crystal, symmetry, system, functional, remark, result
tetragonal Nb4N5 (001)/cubic RuGe (100) contact, -, -, r2SCAN+rVV10 with HSE06 band edges, this method failed a lab check: a barrier's change between two metals on one substrate, n-type SBH 0.349 eV; p-type SBH 0.200 eV
TiBaF6, -, "(11-20) thin film, about 7 Å thick, with Br for the outermost F", DFT-LDA, -, valence band maximum below the vacuum level 7.37 eV
Th2CeLaN4, #10, -, DFT (r2SCAN), -, formation energy per atom -1.71 eV/atom
Zn2YbAs2, #164, -, DFT (r2SCAN), -, reflectance at a wavelength of 450 nm 42 %; reflectance at a wavelength of 550 nm 35 %; reflectance at a wavelength of 633 nm 32 %; reflectance at a wavelength of 650 nm 32 %